DFT results

Crystal, Symmetry, System, Method, Remark, Result
A15 Mo3Ge, #223, "V_Mo migration, path: the easiest", r²SCAN on a learned potential's paths, -, barrier height for migration 1.70 eV
La2O3, -, "V_O migration, hexagonal, doubly positive", RPA+ on r²SCAN's orbitals, not checked against measurements, E_mig for a single NN jump of 2.89 Å 0.79 eV
ZnSe, -, "C diffusing interstitially, doubly positive", RPA+ on HSE06's orbitals, this method missed its lab check, E_mig for diffusion in three dimensions 0.64 eV
Al2O3, -, "Ni diffusing interstitially, corundum, doubly positive, unpaired electrons: 2", RPA+ on HSE06's orbitals, "By the program's test, r2SCAN's top is a crossing of two electronic states, and not a smooth saddle; this method missed its lab check", E_mig for diffusion in three dimensions 3.49 eV
InGaAs2, -, "Ar migration by the interstitial mechanism, ordered zinc-blende, charge 0", RPA+ on r²SCAN's orbitals, "In r2SCAN, at the highest saddle, a mostly filled level lies 0.19 eV above the host's conduction edge, so with that method's gap the defect may not hold this charge there", diffusion barrier in the (0 0 1) plane 0.84 eV
TaC, #225, "diffusion of Ta-site Mo via Ta vacancies, rock-salt", r2SCAN meta-GGA, "The lowest form has the vacancy as far from the guest as the definition allows, so they may repel, and be kept together only by the definition", barrier to long-range migration in three dimensions 4.91 eV; energy of the highest saddle point for an impurity jump 4.59 eV
BN, -, "In diffusing interstitially, zinc-blende, triply positive", r2SCAN meta-GGA, "In r2SCAN a form with the displaced host atom further from the guest, or the host further rearranged, lies up to 0.3 eV below the lowest compact form; this method missed its lab check", E_mig for diffusion in three dimensions 4.78 eV
TiO2, -, "Li migration by the interstitial mechanism, anatase, charge +1", HSE06 hybrid DFT, this method missed its lab check, E_mig for diffusion in three dimensions 0.59 eV
YF3, -, "V_F migration, orthorhombic, singly positive", r2SCAN meta-GGA, not checked against measurements, migration energy for a next-nearest-neighbour jump of 2.56 Å 0.20 eV
HfO2, -, "diffusion of O-site N via O vacancies, monoclinic, singly negative", RPA+ on HSE06's orbitals, this method missed its lab check, activation energy for migration along [0 1 0] 3.38 eV
GaAs, -, "Si diffusing interstitially, net charge 0", r2SCAN meta-GGA, -, barrier to long-range migration in three dimensions 0.75 eV